Simulation summary

NbCr2P in Cmcm by DFT (r2SCAN) → ρ × λ (worst axis) 33.1 ×10⁻¹⁶ Ω m²
Zr2TiInN in P4/mmm by DFT (r2SCAN) → EFG tensor eigenvalue Vzz for N -2.15 ×10²¹ V/m², asymmetry parameter of the electric field gradient at N 0.00, N NQCC (absolute value) 1.06 MHz, highest-frequency N NQR line 0.797 MHz
BaCr4S7 in P2_1/c by DFT (r2SCAN) → rms displacement of Ba along the a axis at 298 K 0.129 Å, square root of the b-axis mean-square displacement of Ba at 298 K 0.111 Å, root-mean-square displacement of barium along the c axis at 298 K 0.143 Å, rms displacement of Cr along the a axis at 298 K 0.084 Å, square root of the b-axis mean-square displacement of Cr at 298 K 0.076 Å, root-mean-square displacement of chromium along the c axis at 298 K 0.076 Å
Ni3TiSe2S2 in Cmm2 by DFT (r2SCAN) → volume per atom 19.6 Å³/atom
gallium arsenide (110) with a titanium disilicide overlayer by r2SCAN with HSE06 band edges (remark: this method failed a lab check: a barrier's change between two contacts on one III–V crystal; this method failed a lab check: a barrier's change between two nitrides or other such compounds on Si or Ge) → barrier height ΦBn 0.57 eV, barrier height ΦBp 0.65 eV; vs experiment: TiSi2 on GaAs: Schottky barrier for electrons 0.76 eV (after RTA, ideality factor 1.09)
RbCu3S2 in C2/m, holes by HSE06+SOC → maximum PF/τ at 300 K 18 ×10¹⁰ W/(m K² s), maximum PF/τ at 600 K 29 ×10¹⁰ W/(m K² s), maximum PF/τ at 900 K 39 ×10¹⁰ W/(m K² s)
K2NaGaAs2 in Ibam by r2SCAN+SOC → intrinsic carrier concentration at 900 K 2.9e+16 cm^-3
Pt2IrO6 in C2/m by hybrid DFT (HSE06) → calculated band gap Eg 1.68 eV